According to r2SCAN+U, Pb2MoO4 (space group P21/c) (remark: without scattering by spins) has a κL along a at 300 K (BTE, r2SCAN+U) of 7.45 W/(m K), a b-axis κL at 300 K from the phonon BTE with r2SCAN+U of 1.43 W/(m K), a phonon thermal conductivity in the c direction at 300 K from the BTE with r2SCAN+U force constants of 1.81 W/(m K), a largest principal value of the r2SCAN+U BTE lattice thermal conductivity tensor at 300 K of 7.46 W/(m K) and a directionally averaged isotopically pure lattice thermal conductivity κ_lat at 300 K from the Boltzmann transport equation with r²SCAN+U of 3.58 W/(m K).